{"compound": "SrBaCaNSb", "space_group": "Pmmm", "method": "r2SCAN+D3(BJ)-ATM", "volume of the conventional unit cell (Z = 1) [Å³]": 139.6, "volume per atom [Å³]": 27.92}
{"compound": "In3As2Sb", "space_group": "I-4m2", "method": "PET-OMAD-S (machine-learned potential)", "unit cell volume [Å³]": 363.5, "number of formula units Z": 2}
{"compound": "CuAu-I-type MnNi", "method": "PBE", "cell volume (Z = 1) [Å³]": 23.40}
{"compound": "LiMn2AgAs2", "space_group": "P4/nmm", "method": "HSE06", "unit cell volume [Å³]": 232.6, "number of formula units Z": 2}
{"compound": "Ni3SnO5", "space_group": "P-1", "method": "r2SCAN+U+rVV10", "unit cell volume (Z = 8) [Å³]": 727.2}
{"compound": "VSiAs", "space_group": "Pnma", "method": "r2SCAN+rVV10", "cell volume (12 atoms) [Å³]": 169.7}
{"compound": "TiTaC2", "space_group": "R-3m", "method": "PBE", "unit cell volume (hexagonal axes) [Å³]": 257.8, "number of atoms in the cell": 24}
{"compound": "RbTlI2O6", "space_group": "Pm", "method": "r2SCAN+rVV10", "cell volume V [Å³]": 178.6, "number of atoms in the cell": 10}
{"compound": "Hf3Pd2Sn3", "space_group": "P-62m", "method": "PET-MAD-S 1.6 (machine-learned potential)", "volume of the conventional unit cell (Z = 1) [Å³]": 162.6}
{"compound": "spinel Co2GeO4", "method": "r2SCAN+U+rVV10", "unit cell volume (Z = 8) [Å³]": 574.6, "volume per atom [Å³]": 10.26}
{"compound": "Hf5Ga2N3", "space_group": "R-3m", "method": "PBEsol", "conventional cell volume (hexagonal axes, Z = 3) [Å³]": 428.9}
{"compound": "Ge3Si3N8", "space_group": "Pm", "method": "PBEsol", "conventional cell volume [Å³]": 162.0, "number of atoms in the cell": 14}
{"compound": "Mg2AlO2(BO3)", "space_group": "Pbam", "method": "r2SCAN", "cell volume (Z = 4) [Å³]": 321.8}
{"compound": "BaSr3S4", "space_group": "P4/mmm", "method": "SevenNet-l3i5 (machine-learned potential)", "cell volume V (8 atoms) [Å³]": 235.7}
{"compound": "Ba3Ni2MoO9", "space_group": "P63/mmc", "method": "PBE+U", "unit-cell volume (30 atoms) [Å³]": 404.1, "volume per atom [Å³]": 13.47}
{"compound": "Ta4NbMo3", "space_group": "Pmmm", "method": "r2SCAN", "volume of the unit cell (Z = 1) [Å³]": 135.7}
{"compound": "Li2CdPb", "space_group": "F-43m", "method": "PBE+D3(BJ)", "unit-cell volume (16 atoms) [Å³]": 321.1}
{"compound": "FeN", "space_group": "I4/mmm", "method": "LDA+U", "unit cell volume [Å³]": 36.61, "number of atoms in the cell": 4}
{"compound": "Mg5RhAg", "space_group": "P4/mmm", "method": "r2SCAN+SOC", "conventional cell volume (7 atoms) [Å³]": 137.4}
{"compound": "Mg2Pd3Sb", "space_group": "P-3m1", "method": "HSE06", "volume of the conventional unit cell (6 atoms) [Å³]": 99.61}
{"compound": "Zn2SSe", "space_group": "Pmn21", "method": "r2SCAN", "volume of the conventional unit cell [Å³]": 168.9, "number of formula units Z": 2, "volume per atom [Å³]": 21.12}
{"compound": "AgCuHgSiSe4", "space_group": "I-4", "method": "r2SCAN+D3(BJ)-ATM", "cell volume V [Å³]": 380.4, "number of formula units Z": 2}
{"compound": "TlCl2Br", "space_group": "Cm", "method": "r2SCAN+rVV10", "unit-cell volume [Å³]": 470.0, "number of atoms in the cell": 16, "volume per atom [Å³]": 29.37}
{"compound": "TaNiAs2", "space_group": "P-3m1", "method": "r2SCAN", "volume of the conventional unit cell [Å³]": 63.24, "number of atoms in the cell": 4}
{"compound": "AlP", "space_group": "P42/mnm", "method": "PBEsol", "volume of the unit cell [Å³]": 171.5, "number of atoms in the cell": 8, "volume per atom [Å³]": 21.44}
{"compound": "V2WAl", "space_group": "P4/mmm", "method": "r2SCAN", "cell volume [Å³]": 57.56, "number of atoms in the cell": 4}
{"compound": "InTe", "space_group": "Fm-3m", "method": "r2SCAN+rVV10", "volume of the conventional unit cell (Z = 4) [Å³]": 237.8}
{"compound": "PbGe7", "space_group": "P3m1", "method": "PBEsol", "volume of the unit cell [Å³]": 204.3, "number of atoms in the cell": 8, "volume per atom [Å³]": 25.53}
{"compound": "WVO4", "space_group": "Pnc2", "method": "r2SCAN", "cell volume (12 atoms) [Å³]": 129.6}
{"compound": "NaZrO3", "space_group": "C2/m", "method": "r2SCAN", "volume of the conventional unit cell (20 atoms) [Å³]": 266.1}
{"compound": "GeO2", "space_group": "I41/amd", "method": "PBEsol", "unit cell volume [Å³]": 126.2, "number of atoms in the cell": 12}
{"compound": "ZrFeBi", "space_group": "F-43m", "method": "PBEsol", "unit-cell volume (12 atoms) [Å³]": 238.6, "volume per atom [Å³]": 19.88}